Calculated properties

GaMnB (Cmmm, #65)
functional: r²SCAN
density ρ: 6.43 g/cm³
energy relative to competing phases: 86 meV per atom
Fermi-level density of states: 0.27 per eV per atom

KNbH2Cl8 (P-1)
functional: r2SCAN+rVV10 shifted to the HSE06 gap
principal refractive index at 589 nm (axis inclined 34° to c): 1.94
RI at 589 nm (vibration direction 47° from b): 2.01
RI at 589 nm (vibration direction 34° from a): 2.05

Sn2SeS3 (Cm)
functional: HSE06+SOC
carrier concentration n = p in the undoped material at 900 K: 3.9e+15 cm^-3

HoMnB4 (Pbam)
functional: r²SCAN
remark: metallic, and in good metals electrons carry most of the heat
bulk/shear modulus ratio: 0.98
speed of longitudinal sound waves: 7.78 km s⁻¹
shear sound velocity: 5.12 km s⁻¹
mean sound velocity vm: 5.60 km s⁻¹
Debye temperature θD: 786 K
minimal lattice thermal conductivity (k_min): 2.2 W m-1 K-1

CeBr3F (Pmma, #51)
functional: r2SCAN+rVV10
E_above_hull: 28 meV per atom
atomization energy per atom: 4.26 eV atom⁻¹
density ρ: 4.96 g/cm³

C2H5BrN6PbS (P21/c, #14)
functional: r2SCAN+rVV10
E_above_hull: 262 meV per atom
atomization energy per atom: 4.07 eV atom⁻¹
density ρ: 3.57 g/cm³
SOC-corrected formation energy: -0.077 eV atom⁻¹

cubic BaSnO3 (Pm-3m), Sn vacancy
functional: r2SCAN with HSE06 band edges
donor level (+1/0) above Ev: 1.32 eV
donor level (+1/0) below Ec: 1.20 eV
transition level (0/−3) above Ev: 1.49 eV
transition level (0/−3) below Ec: 1.02 eV

Rh2CrNa3Se6 (C2/m, #12)
functional: r2SCAN shifted to the HSE06 gap
calculated absorption onset energy minus bandgap: 0.24 eV
lowest photon energy with direct absorption coefficient α_dir ≥ 10 μm⁻¹: 2.08 eV
direct contribution to the absorption coefficient at 589 nm: 13 per μm
η_max of an ideal 0.5 μm thick solar cell (direct transitions only): 20.9 %

C12H12CdO6 (C2221)
functional: r2SCAN+rVV10
minimum hydrogen–oxygen bond distance d_min: 0.98 angstrom
minimum hydrogen–carbon bond distance d_min: 1.08 angstrom
minimum carbon–oxygen bond distance d_min: 1.27 angstrom
closest C–C contact distance: 1.34 angstrom
minimum cadmium–oxygen bond distance d_min: 2.22 angstrom

K4YU3S8 (R-3m)
functional: r2SCAN+rVV10
Vzz at the Y nucleus: 1.59 ×10²¹ V/m²
ηQ(Y): 0.00

ZnNi(CN)4 (P42/mcm), holes
functional: r2SCAN+SOC
remark: The holes are so heavy that they may hop rather than move in bands, which the calculation assumes
S (900 K, doping 1e+18 cm⁻³): 809 uV/K
S (900 K, doping 1e+19 cm⁻³): 611 uV/K
S (900 K, doping 1e+20 cm⁻³): 412 uV/K
S (900 K, doping 1e+21 cm⁻³): 206 uV/K

Np3AcK4O12 (Im-3m, #229)
functional: r²SCAN
E_above_hull: 44 meV per atom
atomization energy per atom: 5.64 eV atom⁻¹
density ρ: 6.42 g/cm³
SOC-corrected formation energy: -2.973 eV atom⁻¹